orthorhombic NbVMo2Se8 (space group Pmm2, no. 25) was studied in rVV10, where its volume of the unit cell equals 258.6 Å³ and its number of formula units Z equals 1.
tetragonal CaCuO2 (space group P4/mmm, no. 123) was studied in r²SCAN, where its cell volume (4 atoms) equals 46.49 Å³.
tetragonal Ti2ReTl (space group P4/nmm, no. 129) was studied in r²SCAN+rVV10, where its cell volume equals 145.4 Å³ and its number of atoms in the cell equals 8.
Within r²SCAN+rVV10, tetragonal Cs2Ag2Br5 (space group P4/mmm, no. 123) is found to have a volume of the unit cell (Z = 1) of 307.9 Å³.